Simulation summary

With vdW-DF3-opt2, we obtain for delafossite AgGaO$_2$ (#166) a heat of formation of -1.37 eV/atom.